Simulation summary

We ran r²SCAN with HSE06 band edges on Mg on Si's site in Na2MgSi5O12 (space group P2/c) (site 2f at 0.5 0.85 0.25) (remark: further charges may be stable) and found that its zero-phonon line (ZPL) for electron capture at q = -1 is 4.53 eV, its Franck–Condon relaxation energy on electron trapping by the -1 charge state is 1.78 eV, its ⟨ħω⟩ (e⁻ capture, initial q = -1) is 76 meV, its lower-bound Huang-Rhys factor for capture of an electron by the defect with charge -1 is 23.4, its classical NMP barrier (e⁻ capture, initial charge state -1) is 1.06 eV and its luminescence band maximum for radiative capture of an electron by the defect with charge -1 is 2.75 eV. We ran r²SCAN with HSE06 band edges on V<sub>O</sub> in monoclinic Sc<sub>2</sub>O<sub>3</sub> (Wyckoff site 4i, x = 0.03, y = 0, z = 0.66) (remark: further charges may be stable) and found that its no-phonon line energy for hole trapping by the defect in charge state +1 is 3.55 eV, its ⟨ħω⟩ (h⁺ capture, initial q = +1) is 53 meV and its E<sub>em</sub> (radiative h⁺ capture, initial charge +1) is 2.24 eV. When Sb<sub>Al</sub> in corundum (Al<sub>2</sub>O<sub>3</sub>) is calculated with r²SCAN with HSE06 band edges (remark: further charges may be stable), the no-phonon line energy for hole trapping by the defect in charge state 0 is 4.18 eV, the relaxation energy for hole capture in charge state 0 is 1.33 eV, the ⟨ħω⟩ (h⁺ capture, initial q = 0) is 76 meV, the lower-bound Huang-Rhys factor for capture of a hole by the defect with charge 0 is 17.4, the classical hole capture barrier from the configuration coordinate diagram (initial charge 0) is 1.52 eV and the E<sub>em</sub> (radiative h⁺ capture, initial charge 0) is 2.85 eV. When Cl on O's site in La2(SeO3)3 (space group Pnma) (site 4c at 0.16 0.25 0.07) is calculated with r²SCAN with HSE06 band edges, the no-phonon line energy for hole trapping by the defect in charge state -1 is 2.61 eV, the relaxation energy for hole capture in charge state -1 is 1.08 eV, the ⟨ħω⟩ (h⁺ capture, initial q = -1) is 54 meV, the lower-bound Huang-Rhys factor for capture of a hole by the defect with charge -1 is 19.9, the classical hole capture barrier from the configuration coordinate diagram (initial charge -1) is 0.54 eV and the E<sub>em</sub> (radiative h⁺ capture, initial charge -1) is 1.53 eV. When N<sub>O</sub> in TaLi<sub>5</sub>O<sub>5</sub> (space group C2/m, #12) (crystallographic site 2d, (x, y, z) = (0, 0.5, 0.5)) is calculated with r²SCAN with HSE06 band edges, the zero-phonon line (ZPL) for electron capture at q = 0 is 3.57 eV, the Franck–Condon relaxation energy on electron trapping by the 0 charge state is 1.36 eV, the ⟨ħω⟩ (e⁻ capture, initial q = 0) is 65 meV, the lower-bound Huang-Rhys factor for capture of an electron by the defect with charge 0 is 21.1, the classical NMP barrier (e⁻ capture, initial charge state 0) is 0.89 eV and the luminescence band maximum for radiative capture of an electron by the defect with charge 0 is 2.21 eV. When Ni<sub>Zr</sub> in polar orthorhombic ZrO<sub>2</sub> is calculated with r²SCAN with HSE06 band edges (remark: further charges may be stable), the zero-phonon line (ZPL) for electron capture at q = -1 is 3.64 eV, the Franck–Condon relaxation energy on electron trapping by the -1 charge state is 1.04 eV, the ⟨ħω⟩ (e⁻ capture, initial q = -1) is 66 meV, the lower-bound Huang-Rhys factor for capture of an electron by the defect with charge -1 is 15.8, the classical NMP barrier (e⁻ capture, initial charge state -1) is 1.63 eV and the luminescence band maximum for radiative capture of an electron by the defect with charge -1 is 2.60 eV. We ran r²SCAN+rVV10 with HSE06 band edges on Ni<sub>B</sub> in h-BN (space group P6<sub>3</sub>/mmc, #194) and found that its zero-phonon line (ZPL) for electron capture at q = 0 is 2.80 eV, its Franck–Condon relaxation energy on electron trapping by the 0 charge state is 0.38 eV, its ⟨ħω⟩ (e⁻ capture, initial q = 0) is 122 meV, its classical NMP barrier (e⁻ capture, initial charge state 0) is 3.89 eV, its luminescence band maximum for radiative capture of an electron by the defect with charge 0 is 2.43 eV and its photoluminescence linewidth at room temperature for recombination of a conduction-band electron with the defect in charge state 0 is 0.51 eV. We ran r²SCAN with HSE06 band edges on Al replacing Hf (AlHf) in SrHfSi3O9 (space group P-6c2, hexagonal) (remark: further charges may be stable) and found that its zero-phonon line (ZPL) for electron capture at q = 0 is 4.69 eV, its Franck–Condon relaxation energy on electron trapping by the 0 charge state is 1.47 eV, its ⟨ħω⟩ (e⁻ capture, initial q = 0) is 80 meV, its lower-bound Huang-Rhys factor for capture of an electron by the defect with charge 0 is 18.4, its classical NMP barrier (e⁻ capture, initial charge state 0) is 1.77 eV and its luminescence band maximum for radiative capture of an electron by the defect with charge 0 is 3.23 eV.